First-principles data

| Formula | Symmetry | Method | Result |
|---|---|---|---|
| cubic mercury(II) fluoride | - | B3LYP | unit cell volume 177.5 Å³; number of formula units Z 4 |
| C₁₀H₂I₂O₂S₂ | P2₁/c, No. 14 | CHGNet 0.3.0+D3(BJ) (machine-learned potential) | unit-cell volume 552.3 Å³; number of atoms in the cell 36 |
| Cs₂PtAs₂ | Cmcm, No. 63 | DFT-r2SCAN | unit cell volume 689.2 Å³; number of formula units Z 4 |
| RbYS2 | R-3m | DFT-PBEsol | unit cell volume (hexagonal axes, 12 atoms) 318.3 Å³ |
| lanthanum tritelluride | Cmcm, No. 63 | r²SCAN+rVV10 | conventional cell volume (Z = 4) 517.3 Å³ |
| VCo₂Zn | Fm3̄m, No. 225 | DFT-r2SCAN | unit cell volume (Z = 4) 186.4 Å³ |
| BiIrSe | Pmn2₁, No. 31 | DFT-r2SCAN | cell volume (Z = 2) 133.1 Å³; volume per atom 22.19 Å³ |
| Ta₂RuAlN₂ | P4/nmm, No. 129 | DFT-HSE06 | cell volume (12 atoms) 150.0 Å³; volume per atom 12.50 Å³ |
| InAl₅P₂As₄ | P3m1, No. 156 | DFT (LDA) | unit-cell volume (12 atoms) 269.3 Å³ |
| Ta2Si | I4/mcm | vdW-DF3-opt2 | volume of the unit cell (Z = 4) 192.0 Å³; volume per atom 16.00 Å³ |
| MgCuSn₂ | Cmcm, No. 63 | PET-OMat-S (machine-learned potential) | conventional cell volume 349.6 Å³; number of atoms in the cell 16; volume per atom 21.85 Å³ |
| Au₂Cu₃ | R3̄m, No. 166 | DFT-r2SCAN | unit cell volume (hexagonal axes, 15 atoms) 223.1 Å³; volume per atom 14.88 Å³ |
| Ti₃Fe | Immm, No. 71 | DFT (LDA) | volume of the conventional unit cell (8 atoms) 111.3 Å³ |
| InAlPAs | Cm, No. 8 | DFT-HSE06 | unit cell volume 386.6 Å³; number of formula units Z 4 |
| Al₃SbAs₂ | P3m1, No. 156 | DFT-PBE | unit-cell volume (Z = 1) 154.2 Å³ |
| BaSrIr₂O₆ | P3m1, No. 156 | SevenNet-l3i5 (machine-learned potential) | unit cell volume 148.3 Å³; number of formula units Z 1 |